At the r2SCAN level, ScPd₁₄Au in P4/mmm shows an interband ε2 (0.5 eV) of 101, an interband ε2 (0.75 eV) of 66, an interband ε2 (1 eV) of 47, an interband ε2 (1.25 eV) of 39, an interband ε2 (1.5 eV) of 30 and an interband ε2 (2 eV) of 18.
At the r2SCAN + SOC level, holes in Li₃LaBi₂ in P3̄m1 (remark: The undoped crystal's own electrons and holes change the coefficient by 10 μV/K or more up to 10¹⁹ per cm³ at 300 K, up to 10²⁰ at 600 K and up to 10²⁰ at 900 K, and the second set's often at heavier doping and lower temperature too. Those values, of which some even have their sign reversed, hang on the overlap, and on giving electrons and holes the same relaxation time. r2SCAN can close a real gap. HSE06 gives these bands no gap) shows a Seebeck coefficient at 600 K (doping 1e+18 per cm³) of -14 μV/K, a Seebeck coefficient at 600 K (doping 1e+19 per cm³) of 6 μV/K, a Seebeck coefficient at 600 K (doping 1e+20 per cm³) of 106 μV/K and a Seebeck coefficient at 600 K (doping 1e+21 per cm³) of 55 μV/K.
According to r2SCAN, Ca₅Au₄Zn in P4/mmm has a nearest neighbours (Ca–Au) of 3.11 Å and a nearest neighbours (Ca–Zn) of 3.16 Å.
According to r2SCAN+rVV10 with HSE06 band edges, a vacant cadmium site (Va_{Cd}) in MgCdGe₂As₄ in I4̄ (remark: further charges may be stable) has a unpaired electrons (charge +2) of 0.00, a unpaired electrons (charge -1) of 1 and a unpaired electrons (charge -2) of 0.00.
At the r2SCAN+rVV10 level, the HfSn₆Te₈ (101̄4) surface in R3̄ shows a surface energy of 0.26 J/m².
At the r2SCAN level, CaS2O7 in P-1 shows a vibrational free energy (50 K) of 95 meV/atom, a vibrational free energy (100 K) of 93 meV/atom, a vibrational free energy (200 K) of 82 meV/atom, a vibrational free energy (298 K) of 65 meV/atom, a vibrational free energy (600 K) of -18 meV/atom and a vibrational free energy (1000 K) of -177 meV/atom.
At the r2SCAN level, Zr₀.₅Cu₀.₅ amorphous alloy (remark: a learned potential made the glass; not converged) shows a thermopower at 300 K of 3.8 μV/K.
At the r2SCAN level, CaY₂S₃ in P3̄m1 (remark: metallic, and in good metals electrons carry most of the heat) shows a bulk over shear modulus of 1.71, a longitudinal sound speed of 6.08 km/s, a transverse sound speed of 3.48 km/s, a mean sound speed of 3.87 km/s, a Debye temperature of 413 K and a minimum lattice thermal conductivity of 0.93 W/(m K).
At the r2SCAN level, Ta₂CoIr₃ in R3̄m shows an elastic constant C33 of 530.5 GPa, an elastic constant C44 of 115.4 GPa, a Poisson's ratio (Hill average) of 0.312, a longitudinal speed of sound in a polycrystal of 5.128 km/s, a transverse speed of sound in a polycrystal of 2.679 km/s and an elastic Debye temperature of 362.3 K.
According to r2SCAN, YVSi in P4/nmm has an elastic constant (C11) of 152 GPa, an elastic constant (C12) of 108 GPa, an elastic constant (C13) of 60.2 GPa, an elastic constant (C33) of 158 GPa, an elastic constant (C44) of 77.9 GPa and an elastic constant (C66) of 105 GPa.
At the r2SCAN level, Hf₂AgN in Cmcm shows a reflectance (450 nm) of 50 %, a reflectance (550 nm) of 55 %, a reflectance (633 nm) of 58 % and a reflectance (650 nm) of 57 %.
At the r2SCAN level, RhIrZn₄Ge₂ in P6̄m2 shows a states at Fermi level with spin-orbit coupling of 0.18 per eV per atom.
According to r2SCAN+U, Ca2Mn3O8 in C2/m (at 300 K) has a lattice thermal conductivity within one 100 nm grain (a) of 7.3 W/(m K), a lattice thermal conductivity within one 100 nm grain (b) of 11 W/(m K) and a lattice thermal conductivity within one 100 nm grain (c) of 12 W/(m K).
At the PBEsol level, neutral silicon on the tungsten site (Si_{W}) in TiWSi in Pnma (24-atom supercell, referenced to the pure elements) shows a formation energy of 0.84 eV.
According to r2SCAN+rVV10, Chevrel-phase Mo₃Te₄(011̄2) on a c-BN(110) substrate (remark: this method failed a lab check: work of separation) has a work of separation of 0.24 J/m².
At the strained cells' stresses (r2SCAN) level, BaAgSb in P6₃/mmc (temperature: 900, bands: hse06, carriers: holes, doping: 19) shows a longitudinal modulus, as AMSET was given it of 81 GPa.
According to r2SCAN, Ba₄SrPa₃O₁₂ in Im3̄m has a net magnetic moment of 0.02 μB per atom.
According to r2SCAN, the MnGe (202̄3) surface in P6₃/mmc has a work function of 4.51 eV.
At the r2SCAN with HSE06 band edges level, a hydrogen interstitial defect (Hᵢ) in α-Mg₂V₂O₇ shows an emission width at 300 K (hole capture at charge 0) of 0.68 eV.
At the r2SCAN level, the TiCuB (110) surface in Cmcm (outermost layer a half layer of Ti, subsurface Ti) shows a work function of 3.57 eV.
At the r2SCAN+rVV10 level, CaZnPI in R-3m shows a nearest neighbours (Zn–P) of 2.47 Å, a nearest neighbours (Ca–P) of 2.95 Å and a nearest neighbours (Ca–I) of 3.06 Å.
According to HSE06, LiCuCoF6 in P42nm has a sizes of the largest moments within atomic spheres (Co) of 3.18 μB, a sizes of the largest moments within atomic spheres (Cu) of 0.85 μB and a sizes of the largest moments within atomic spheres (F) of 0.14 μB.
According to HSE06, the Ti₂Fe₃Sb₂ (112̄0) surface in R3m (6.3 Å thick) has a calculated band gap of 0.46 eV.
According to r2SCAN, CrRh₅Zn₂ in I4/mmm has a states at the Fermi level of 0.64 per eV per atom.
According to MACE-MPA-0 (machine-learned potential), TiMo₃C₂P₂ in P3m1 has a lowest optical phonon at the zone centre (negative if imaginary) of 97.10 cm⁻¹.
At the HSE06 + SOC level, electrons in Pt9Cu3B5 in P-62m shows a Seebeck coefficient at 600 K (doping 1e+18 per cm³) of -19 μV/K, a Seebeck coefficient at 600 K (doping 1e+19 per cm³) of -19 μV/K, a Seebeck coefficient at 600 K (doping 1e+20 per cm³) of -19 μV/K and a Seebeck coefficient at 600 K (doping 1e+21 per cm³) of -16 μV/K.
According to r2SCAN shifted to the HSE06 gap, Sr₂PtH₆ in Cmce has a refractive index at 589 nm (along a) of 2.26, a refractive index at 589 nm (along b) of 5.53 and a refractive index at 589 nm (along c) of 5.53.
According to PBEsol, a (110) film of CoFe (about 8 Å thick) has a lattice constant a of 2.797 Å, a lattice constant b of 3.956 Å, a mean distance to the nearest neighbour of 2.378 Å and a height between the outermost atoms of 5.992 Å.
According to r2SCAN, HfTi₂AlN in P4/mmm has a unscreened plasma energy of free electrons of 2.03 eV, a least unscreened plasma energy over polarisations of 1.87 eV, a lowest plasmon of 17.26 eV, a sunlight absorbed by an opaque piece of 48 %, a daylight through a 10 nm film of 20 % and a width of hyperbolic range of 0.00 eV.
At the r2SCAN level, Ta₄NbW₃ in Pmmm shows a colour CIELAB (L*) of 75, a colour CIELAB (a*) of 3, a colour CIELAB (b*) of 0.00 and a colour CIELAB (C*) of 3.
According to HSE06 + SOC, the GaAs/AlSb₀.₁₈₇₅As₀.₈₁₂₅ heterojunction, pseudomorphic on GaAs(001) has an electron barrier from the first layer into the second of 0.048 eV, a hole barrier from the first layer into the second of 0.182 eV, a calculated first layer's gap of 1.304 eV and a calculated second layer's gap of 1.535 eV.
At the HSE06 + SOC level, AgCuGa₂Se₄ in I4̄ shows a undoped Seebeck coefficient (900 K) of -522 μV/K.